Computed values

According to r²SCAN, UBN [Cmcm] has an absorption cross section per unit volume of a small sphere in water from 400 to 700 nm of 16 μm²/μm³ and an absorption cross section per unit volume of a small sphere in water from 700 to 1350 nm of 5.2 μm²/μm³.
According to HSE06, C12H16N6O2 [C2/c] has a theoretical E_g (direct) of 3.94 eV and a theoretical band gap including spin-orbit coupling of 3.92 eV.
At the r²SCAN+rVV10 level, Ge4As2Te7(0001) (R-3m) deposited on BN(110) (F-43m) shows a W_sep of 0.371 J/m², a minimum interfacial distance of 3.30 Å and an interface dipole Δ of -0.192 eV.
At the r²SCAN level, Ag2YbGd [Fm-3m] shows a mean atomic volume of 24.0 Å³/atom.
At the r²SCAN level, Nb2ZrSi2 [P4/mbm] shows a D(E_F) of 0.26 per eV per atom.
According to r²SCAN, LaMg3Ni [P21/m] has a shortest Mg–Ni distance of 2.70 Å and a shortest La–Ni distance of 2.76 Å.
At the r²SCAN level, TiPd2Bi [P4/mmm] (remark: metallic, and in good metals electrons carry most of the heat) shows a ratio of bulk modulus to shear modulus of 4.38, a longitudinal speed of sound of 3.82 km/s, a S-wave velocity V_S of 1.60 km/s, a v_m of 1.81 km/s, a Debye temperature (Θ_D) of 204 K and an amorphous limit of the lattice thermal conductivity of 0.56 W/m·K.
According to r²SCAN, a neutral Sc vacancy (site 2 of 2) in Sc3Pd12Sn [P4/mmm] (32-atom cell) has an avg. 1NN radial relaxation around the defect (+ outward, − inward) of -0.046 Å and a largest host-atom relaxation distance of 0.180 Å.
At the r²SCAN level, AlTa2C MAX phase (0001) [P63/mmc] (terminated by Al over Ta) shows a work function φ of 4.26 eV.
According to r²SCAN+rVV10, C17H12ClNO [P-1] has a shortest H–N distance of 1.04 Å, a shortest C–H distance of 1.08 Å, a shortest C–O distance of 1.25 Å, a shortest C–N distance of 1.36 Å, a C–C nearest-neighbor distance of 1.37 Å and a shortest C–Cl distance of 1.74 Å.
According to r²SCAN shifted to the HSE06 gap, BiCs3Sb2O6 [P-3m1] has a theoretical absorption edge offset above E_g of 0.03 eV, a direct absorption edge (α = 10 μm⁻¹) of 3.40 eV, an α_dir(589 nm) of 0.00 per μm and an ideal solar cell efficiency η (thickness L = 0.5 μm, direct absorption) of 15.3 %.
At the r²SCAN level, melilite-type MgCa2Si2O7 (remark: without LO-TO splitting) shows a highest Γ-point phonon frequency of 1025 1/cm.
At the Boltzmann equation in the hybrid HSE06 level, PbSn(BO3)2 [R-3] shows a wave-like tunneling fraction of κ_L at room temperature from the Boltzmann transport equation with HSE06 of 5.90 %, a ratio of maximum to minimum directional lattice thermal conductivity at room temperature from the Boltzmann transport equation with HSE06 of 1.76, a lowest principal lattice thermal conductivity κ_lat at room temperature with the HSE06 hybrid functional of 2.78 W/m·K, a mode-averaged relative phonon linewidth ⟨Γ/ω⟩ (HSE06 + BTE, 300 K) of 1.93 % and an orientationally averaged κ_ph at room temperature from the BTE with HSE06 force constants of 4.18 W/m·K.
According to r²SCAN, a neutral Ni vacancy in WNi4 [I4/m] (Ni-rich) has a ΔE_f without atomic relaxation of 1.96 eV and a change in total magnetic moment of 0.0 Bohr magnetons.
According to PBEsol, PdTi2Sb3 [P-4m2] has a mean atomic volume of 19.7 Å³/atom.
According to r²SCAN with spin–orbit coupling, HfSnO3 [R-3] has a spin-splitting energy ΔE (VB) of 0.00 meV, a linear-in-k valence-band spin-splitting parameter of 0.00 eV Å, a spin-orbit-induced spin splitting in the conduction band of 0.00 meV and a conduction-band spin-splitting coefficient α of 0.00 eV Å.
According to r²SCAN+rVV10, HfAg2Te3 [C2/m] has a conduction-band density-of-states effective mass of 2.4 m_e, a 300 K effective density of conduction-band states N_C of 9.4e+19 cm⁻³, an energy separation to the next conduction band of 0.22 eV, a m_h* of 0.54 m_e, a valence band DOS mass of 1.3 m_e and a VB effective density of states at room temperature of 3.5e+19 cm⁻³.
According to r²SCAN+rVV10, the (10-17) surface of CsSiCl2F3 [R3] has a γ_surf of 0.15 J/m².
In the lab, Ca3N2 (α, anti-bixbyite, Ia-3) shows a band gap of 1.55 eV. At the r²SCAN+D4 level, Ca3N2 [C2/m] shows a theoretical minimum direct band gap of 2.029 eV.
At the r²SCAN+rVV10 level, MgLa2Te4 [I-42d] shows a ΔE_hull of 87 meV per atom, a crystal binding energy relative to isolated atoms of 4.45 eV atom⁻¹, a D_calc of 6.14 g/cc and a formation energy E_f calculated with spin–orbit coupling (SOC) of -1.546 eV atom⁻¹.
At the r²SCAN+rVV10 level, C6H2Cl3OTl (10-1) [C2/c] (terminated by H over Cl) shows a mean in-plane tensile surface stress of -0.1 N/m.
According to r²SCAN, CaSiAs2 [I-42d] has an electron Fröhlich coupling constant of 1.19, an electron polaron stabilization energy of 22 meV, a polaron effective mass m*_p (electron) of 0.58 m_e, a Fröhlich polaron coupling constant for holes of 0.971, a stabilisation energy of the hole polaron of 19 meV and a polaron mass for holes of 0.41 m_e.
At the r²SCAN+U level, TiCaLiF6 [Cc] shows a ΔE_hull of 13 meV per atom and a D_calc of 3.05 g/cc.
At the AM05 level, Na6Si2O7 [P2/c] shows a theoretical band gap of 3.54 eV.